Calculated properties

KCaICl4 (Imma) by HSEsol → computed minimum direct band gap 3.69 eV, ρ_calc 2.56 g/cm^3